Interstitial N in amorphous Si3N4 was studied in HSE06 hybrid DFT (remark: this method missed its lab check in oxides; a learned potential made the glass; only 3 of 6 sites gave a value), where its standard deviation over sites of the vertical level above valence band (charge 0 to +1) equals 0.18 eV.